Calculated properties

r2SCAN predicts that EuMgF4 in Cmcm (remark: has imaginary modes) has a most negative vibrational frequency of the lattice of -111 cm^-1, a largest phonon frequency in the Brillouin zone of 651 cm^-1 and a highest long-wavelength LO phonon frequency ω_LO of 651 cm^-1.